First-principles data

Compound	Space group	System	lab value	Method	Remark	Result
AgSc2S4	Fd-3m	-	-	r2SCAN	-	EFG asymmetry (S) 0.00; magnitude of the S quadrupole coupling constant 8.03 MHz; highest S NQR frequency 4.01 MHz
Hf4Zr3GeO16	I-4m2	-	-	HSE06	-	formation energy -3.34 eV atom⁻¹
Rh3Ni3Ru2Al8	P4/mmm	-	-	v2-sregTM	-	DOS near EF (about ±0.4 eV) 0.343 states/eV per atom
Cs2SrCoF6	Fm-3m	-	-	HSE06	-	calculated minimum direct band gap 5.19 eV
Ga2AlN3	Imm2	-	-	r2SCAN	-	modulus of rigidity (G) 119 GPa; elastic modulus (E) 297 GPa; Poisson's ratio ν 0.25; density ρ 5.22 g/cm3; bulk modulus 201 GPa; universal anisotropy 1.1
Al2TeS4	I4/m	-	-	r²SCAN+SOC	-	valence-band spin splitting 0.00 meV; valence-band spin-splitting coefficient α 0.00 eV Å; conduction-band spin splitting Δc 0.00 meV; k-linear conduction-band spin-splitting coefficient 0.00 eV Å
Ti6HfAl	P-6m2	-	-	PET-MAD-S 1.6 (machine-learned potential)	-	B0 103 GPa
CoPdSe2	P42/mmc	double counting: fixed, bands: r2scan, kelvin: 600	-	r²SCAN+DMFT at 600 K with a fixed double counting, paramagnetic	-	band gap of the paramagnetic state from DMFT 0.0 eV; largest persistent on-site moment along one axis in the paramagnetic DMFT solution 1.05 Bohr magnetons; maximum root-mean-square z component of the instantaneous local moment in DMFT 1.73 Bohr magnetons
Hf4AgN2S	P-6m2	-	-	PBEsol	-	formation energy -1.32 eV atom⁻¹
inverse spinel zinc orthostannate	Imma	(110) slab, outermost layer half a plane of Zn, subsurface ZnSnO4	-	r2SCAN	-	displacement of surface zinc atoms away from the middle of the slab -0.73 Å
trigonal LN	-	+1% equibiaxial strain in (0001)	unstrained LiNbO3 (R3c): thermal conductivity 4.18 W/(m K), thermal conductivity 4.5 W/(m K) (single crystal, in the basal plane, 300 K), thermal conductivity 4.4 W/(m K) (single crystal, along c, 300 K)	PET-OMat-S+D3(BJ) (machine-learned potential)	-	directionally averaged lattice thermal conductivity κL at room temperature 4.019 W/m·K; 300 K lattice thermal conductivity (LTC) transverse to the c axis 3.620 W/m·K; κL along the c axis at room temperature 4.817 W/m·K; κl,avg (300 K, no isotope scattering) 4.026 W/m·K
SiO2(001) [P4_12_12] on AlN(10-10)	-	-	-	r²SCAN+rVV10	-	smallest cross-interface atomic separation 1.78 Å
TaNiTe2	Pmna	-	-	r²SCAN+rVV10	-	average Ni Bader charge -0.31 e; average Ta Bader charge 1.21 e; average Te Bader charge -0.45 e
Mg2B2O5 (magnesium pyroborate)	P2_1/c	-	-	GW (G₀W₀@r²SCAN)	-	calculated minimum direct band gap 8.90 eV; quasi-particle pole strength at the valence band top 0.81; quasiparticle renormalization factor Z at the CBM 0.87
DyLi2Pb	Fm-3m	using the DyPd2Pb cell parameters	-	PBEsol	-	magnetic moment 1.13 μB/atom
InGa2	I4/mmm	-	-	PBEsol	-	ρ0λ within the basal plane 6.161 10⁻¹⁶ Ω m²; c-axis resistivity scaling figure of merit (ρ0λ) 7.556 10⁻¹⁶ Ω m²
C5H6Cl2HgI2N2	P-1	-	-	r²SCAN+rVV10	-	average Bader volume of Hg 25.4 Å^3; average Bader volume of C 8.8 Å^3; average Bader volume of N 11.4 Å^3; average Bader volume of H 6.6 Å^3; average Bader volume of I 50.6 Å^3; average Bader volume of Cl 29.5 Å^3
Ca2RuNiGe2	P-4m2	-	-	PBEsol	-	lowest zone-center optical phonon frequency (negative if imaginary) 126.7 cm^-1; phonon contribution to the basal-plane electrical resistivity at room temperature 36.16 μΩ-cm; phonon-limited resistivity along the c axis at room temperature 32.77 μΩ-cm; electron-phonon coupling constant λ 0.342; mean free path of electrons at room temperature 5.385 nm
KEu(NH2)4	C2/c	-	-	r2SCAN	-	convex hull distance ΔE_hull 5 meV/atom; cohesion energy 3.41 eV atom⁻¹; density ρ 2.64 g/cm3
Rb2NiRhF6	I4/mmm	-	-	HSE06	-	maximum magnitude of the atomic-sphere moment μ(Ni) 1.74 Bohr magnetons; maximum magnitude of the atomic-sphere moment μ(Rh) 0.70 Bohr magnetons
HfNI/Bi2Te3 vdW heterojunction	-	-	-	r²SCAN+rVV10 with HSE06 band edges	-	conduction-band edge of HfNI above that of Bi2Te3 1.11 eV
KGd3O2NI3	C2/m	site: Gd3	-	PBEsol, at the ground state's structure	-	Ce(III) 5d level depth below EC (est.) 0.20 eV
NbON (niobium oxynitride)	C2/m	-	-	r2SCAN	-	elastic stiffness constant C11 239 GPa; elastic stiffness constant C12 91.2 GPa; elastic stiffness constant C13 124 GPa; elastic stiffness constant C22 249 GPa; elastic stiffness constant C23 91.9 GPa; elastic stiffness constant C33 306 GPa
Ca3Te2Se	Immm	-	-	r²SCAN+rVV10	-	convex hull distance ΔE_hull 23 meV/atom; cohesion energy 4.43 eV atom⁻¹; density ρ 4.21 g/cm3; E_form (SOC) -2.034 eV atom⁻¹
YbCu3Mn4O12	Im-3	-	-	r²SCAN+U	-	Yb 5d contribution to N(EF) in states per eV per Yb atom 0.004; Yb 4f contribution to N(EF) in states per eV per Yb atom 3.73; Cu 3d contribution to N(EF) in states per eV per Cu atom 0.023; Mn 3d contribution to N(EF) in states per eV per Mn atom 0.31; O 2p contribution to N(EF) in states per eV per O atom 0.081
L12 Pt3Ag	Pm-3m	-	-	PBEsol	without LO-TO splitting	highest optical phonon frequency at Γ 205 cm^-1
CuInTeS	I2_12_12_1	-	-	r²SCAN+rVV10	-	average Cu Bader charge 0.39 e; average In Bader charge 1.03 e; average Te Bader charge -0.51 e; average S Bader charge -0.91 e
V10CrMo	C2/m	-	-	HSE06	doubtful: it relaxed to a cell whose proportions differ from the given one's by over 8%	calculated electronic band gap 0.00 eV
Ca3AuSn2	P4/mmm	-	-	r2SCAN	-	minimum Ca–Au interatomic distance 3.11 Å; minimum Ca–Sn interatomic distance 3.34 Å
Au3Cu	R-3m	(11-20) slab, 8.5 Å slab	-	EAM (force field)	-	specific surface energy 1.53 J/m2
chalcopyrite-ordered In0.5Ga0.5As	-	holes in the valence band	-	HSE06+SOC	-	max. power factor/τ (Seebeck magnitude ≥ 100 μV/K, T = 300 K) 5.5 ×10¹⁰ W/(m K² s); max. power factor/τ (Seebeck magnitude ≥ 100 μV/K, T = 600 K) 24 ×10¹⁰ W/(m K² s)
Al(SH)Se	Cm	-	-	r²SCAN+rVV10	-	magnitude of the S quadrupole coupling constant 25.1 MHz; highest S NQR frequency 14.3 MHz